{"formula": "Li4YNp3S8", "sg": "R-3m", "xc": "r²SCAN", "electron mass m* in the basal (ab) plane [m_e]": 0.34, "electron mass parallel to the c-axis [m_e]": 0.60}
{"formula": "Sc₃Cs₄O₆ (0001) surface", "sg": "P3̄1m", "xc": "r²SCAN", "surface energy per unit area [J m-2]": 0.16}
{"formula": "AlTi₈", "sg": "I4/mmm", "xc": "r²SCAN", "calculated band-gap energy [eV]": 0.00}
{"formula": "CuAg₃Co₃", "sg": "Cm", "xc": "PBEsol", "DOS within ~0.2 eV of EF [states/eV per atom]": 0.968, "spin polarization near the Fermi level [%]": -68.93, "maximum site-projected spin moment [Bohr magnetons]": 1.811}
{"formula": "Th₂AsI₂", "sg": "P3̄m1", "xc": "r²SCAN+rVV10", "ρλ along the worst axis [×10⁻¹⁶ Ω m²]": 973}
{"formula": "CeRbCsF₆", "sg": "P3̄1c", "xc": "r²SCAN", "formation energy relative to the convex hull [meV per atom]": 58, "E_coh per atom [eV per atom]": 4.75, "ρ_calc [g/cc]": 3.53}
{"formula": "L12 Ni3Fe", "sg": "Pm-3m", "case": "Ti substituting for Fe, 11.1% Ti", "xc": "PBEsol+DMFT", "maximum dynamically screened moment of a d shell in the paramagnetic state [Bohr magnetons]": 2.570, "largest instantaneous d-shell moment m_inst [Bohr magnetons]": 2.776}
{"formula": "Al₂Be₁₁Pd₁₃", "sg": "Cmmm", "xc": "r²SCAN", "ρ_calc [g/cc]": 8.43, "energy relative to competing phases [meV per atom]": 23, "E_coh per atom [eV per atom]": 4.54, "DOS(EF) [per eV per atom]": 0.38}
{"formula": "Nb₂Cs₅S₄Br₉", "sg": "Immm", "xc": "r²SCAN+rVV10 and r²SCAN", "centre of the most intense infrared absorption band [cm-1]": 187, "maximum IR mode intensity [km/mol]": 147, "total infrared absorption intensity [km/mol]": 1066, "largest ωLO among the polar modes [cm-1]": 582}
{"formula": "UHo₂O₆", "sg": "Immm", "xc": "r²SCAN", "volume per atom [Å^3/atom]": 12.3}
{"formula": "ZrBr₃ (zirconium(III) bromide)", "sg": "P6₃/mcm", "xc": "r²SCAN+rVV10", "hole effective mass in the ab plane [m_e]": 19, "hole effective mass along c [m_e]": 0.053}
{"formula": "Zn₉Ni₂Ba", "sg": "I4₁/amd", "xc": "r²SCAN", "5p orbital population per Ba atom (occupied states)": 6.0, "normalized first moment of the occupied Ba 5p projected density of states about EF [eV]": -13.25, "3d orbital population per Ni atom (occupied states)": 9.1, "normalized first moment of the occupied Ni 3d projected density of states about EF [eV]": -1.67, "3d orbital population per Zn atom (occupied states)": 10, "normalized first moment of the occupied Zn 3d projected density of states about EF [eV]": -7.42}
{"formula": "Al₂CuAgS₄ (110) surface", "sg": "Pc", "xc": "r²SCAN", "remark": "may be polar", "surface energy per unit area [J m-2]": 0.64}
{"formula": "Mn₃Li₂F₈", "sg": "P1̄", "xc": "HSE06", "largest sphere-integrated Mn moment magnitude [Bohr magnetons]": 4.24}
{"formula": "V2S3Se", "sg": "Pm", "case": "on the lattice of Mo2S3Se", "xc": "HSE06+D3(BJ)", "maximum site-projected spin moment [Bohr magnetons]": 1.069}
{"formula": "FeCoF₅", "sg": "Immm", "xc": "r²SCAN+U", "ρ_calc [g/cc]": 3.82}
{"formula": "SiSn (001) surface", "sg": "I2₁3", "case": "10.7 Å film, hydrogen-capped", "xc": "r²SCAN", "electron work function [eV]": 4.28}
{"formula": "Ir₂Sr₂Ge", "sg": "C2/c", "xc": "r²SCAN", "5d orbital population per Ir atom (occupied states)": 8.4, "normalized first moment of the occupied Ir 5d projected density of states about EF [eV]": -2.43, "4s orbital population per Ge atom (occupied states)": 1.6, "normalized first moment of the occupied Ge 4s projected density of states about EF [eV]": -8.98, "4p orbital population per Ge atom (occupied states)": 3.1, "normalized first moment of the occupied Ge 4p projected density of states about EF [eV]": -3.36}
{"formula": "film of hexagonal AuSn(0001) on cubic ZnS(110)", "xc": "r²SCAN+rVV10", "d_min (film–substrate) [angstrom]": 2.46}
{"formula": "BaZnSi", "sg": "P63/mmc", "xc": "r²SCAN", "volume per atom [Å^3/atom]": 26.8}
{"formula": "beta-yttrium(III) borohydride", "case": "Mg_Y defect, in equilibrium with the phases into which the crystal would decompose", "xc": "r²SCAN with HSE06 band edges", "E_f(q = +1, EF = E_VBM) [eV]": -0.09, "E_f(q = -1, EF = E_VBM) [eV]": 6.47}
{"formula": "Rb₂Ni(SeO₄)₂·6H₂O", "sg": "P2₁/c", "xc": "r²SCAN+U", "on-site magnetic moment m_Ni [Bohr magnetons]": 1.74}
{"formula": "half-Heusler SnPtMg", "xc": "r²SCAN", "modulus of elasticity in shear [GPa]": 36.4, "elastic modulus [GPa]": 97.7, "Poisson's ratio ν": 0.34, "ρ_calc [g/cc]": 8.99, "bulk modulus [GPa]": 103, "universal elastic anisotropy (AU)": 0.01}
{"formula": "cubic BeS(110)/orthorhombic MoO₃(100) junction", "xc": "r²SCAN+rVV10 with HSE06 band edges", "VBM of BeS relative to MoO₃ [eV]": 2.35, "CBM of BeS relative to MoO₃ [eV]": 3.22}
{"formula": "NbCs₂O₄H", "sg": "Cmc2₁", "xc": "r²SCAN", "a-axis hole mass mh,a [m_e]": 11, "hole effective mass along c [m_e]": 15, "b-axis hole effective mass [m_e]": 25}
{"formula": "RuP₄ (ruthenium tetraphosphide)", "sg": "C222₁", "xc": "HSE06", "calculated band-gap energy [eV]": 1.53, "measured": "RuP4 (r, CdP4 type, P21/c): band gap = 0.38 eV (powder, 300 to 500 K, thermal gap, twice the resistivity activation energy, resistivity vs temperature)"}
{"formula": "GaSb", "sg": "F-43m", "case": "Br migration by the interstitial mechanism, zinc-blende, charge +1", "xc": "HSE06", "remark": "The final single points moved r2SCAN's barrier by -0.14 eV, so it depends on the k-points, or on which electronic state a run finds", "3D migration energy barrier Em [eV]": 1.22}
{"formula": "C₁₃H₁₁CuN₃O₆", "sg": "P1̄", "xc": "r²SCAN+rVV10 shifted to the HSE06 gap", "long-wavelength limit of the optical refractive index n∞": 1.81, "ε∞": 3.26, "real part of the complex refractive index at 589 nm": 1.86, "long-wavelength refractive-index anisotropy": 0.497, "optical birefringence at 589 nm": 0.557, "Abbe coefficient": 22}
{"formula": "a-HfO₂-SiO₂-Sc₂O₃ (molar ratio 60.5:31.4:8.1)", "xc": "r²SCAN+rVV10", "remark": "a learned potential made the glass", "electronic dielectric constant": 3.63, "relative permittivity εr (static)": 13.8}
{"formula": "Cu₂Fe", "sg": "Fmmm", "case": "+1.5% biaxial strain in the (001) plane", "xc": "PBEsol+DMFT", "remark": "not the ground state", "calculated band-gap energy [eV]": 0.00}
{"formula": "Ag2GaAlO4", "sg": "P-3m1", "case": "Co on Ga's site, in equilibrium with the phases into which the crystal would decompose", "xc": "r²SCAN with HSE06 band edges", "remark": "further charges may be stable", "defect formation enthalpy with the Fermi energy at midgap [eV]": -0.07}
{"formula": "Zn₄CoNd (213̄1) surface", "sg": "P6̄m2", "xc": "r²SCAN", "surface energy per unit area [J m-2]": 1.31}